DFT results

Task: estimate the r²SCAN result for MnAl2 (space group Cmmm).
Answer: principal EFG component Vzz at the Mn site -0.57 ×10²¹ V/m², asymmetry parameter of the electric field gradient at Mn 0.43, Mn NQCC (absolute value) 4.59 MHz and highest NQR transition frequency for Mn 1.33 MHz

Q: What does r²SCAN give for the MnSn(10-11) surface (space group P6/mmm) (outermost layer Sn, subsurface MnSn)?
A: The work function is 4.59 eV.

Q: What does r²SCAN give for Y2SiO4Se (space group Pbcm)?
A: The electron effective mass along the a axis is 0.95 m₀, the effective mass of electrons along the crystallographic c axis is 2.2 m₀ and the electron m* (∥ b) is 3.5 m₀.

Task: estimate the r2SCAN+U+rVV10 result for MnGa2Cl8 (space group Pc).
Answer: energy above the ground-state hull 0.0 meV per atom and density ρ 2.83 g/cm3

Q: What does r2SCAN+rVV10 give for Cs2Pm2PaSe6 (space group C2/m) (remark: 4f levels left out)?
A: The energy above the ground-state hull is 0.0 meV per atom, the density ρ is 5.26 g/cm3, the non-4f contribution to the total magnetic moment is 1 μB per formula unit and the formation energy with SOC is -1.918 eV per atom.

Q: What does r²SCAN give for N on O's site next to Zn on Sn's site in rutile SnO2 (space group P42/mnm) (remark: N_O–Zn_Sn(+5) may not be converged)?
A: The (5+/3+) thermodynamic transition level above the valence band edge is -0.91 eV.

Q: What does r²SCAN give for LaGaN2 (space group P3121)?
A: The ΔEf is -1.08 eV per atom.

Q: What does r²SCAN give for HoMn12 (space group I-4m2)?
A: The orbital-resolved DOS at EF for Ho 5d (eV⁻¹ per Ho atom) is 0.50 and the orbital-resolved DOS at EF for Mn 3d (eV⁻¹ per Mn atom) is 0.27.

Task: estimate the r2SCAN+rVV10 shifted to the HSE06 gap result for C10H13NO5 (space group P-1).
Answer: static refractive index n(0) 1.79, ε∞ 3.19, refractive index at a wavelength of 589 nm 1.86, long-wavelength birefringence 0.477, double refraction for 589 nm light 0.568 and Abbe number 14

Q: What does the study of a defect in HSE06 (with r2SCAN+rVV10's lattice and size correction) give for interstitial H (H_i) in Bi4As2Se3 (space group P-3m1)?
A: The HSE06 formation energy of H_i⁺ at the VBM (H2 gas reference) is 0.61 eV.

Q: What does r²SCAN give for Ca2Cu3Ge (space group P6_3/mmc)?
A: The ε1 at 633 nm is -2.6 and the imaginary part of the dielectric function at 633 nm is 15.

Task: estimate the r²SCAN result for the 119Sn nuclear gamma resonance (NGR) spectrum of SrSnSi3O9 (space group P-6c2).
Answer: δIS (Sn, rel. to CaSnO3 or SnO2) -0.16 mm/s, QS(Sn) 0.02 mm/s, principal EFG component Vzz at the Sn site -0.20 ×10²¹ V/m² and asymmetry parameter of the electric field gradient at Sn 0.00